crystal	symmetry	method	computed least direct gap [eV]	quasiparticle weight at valence top	quasiparticle weight at conduction bottom	computed band gap with spin-orbit coupling [eV]	computed least direct gap with spin-orbit coupling [eV]
BaI2·2H2O	C2/c, No. 15	GW (G₀W₀@r²SCAN)	6.03	0.81	0.85	5.79	5.79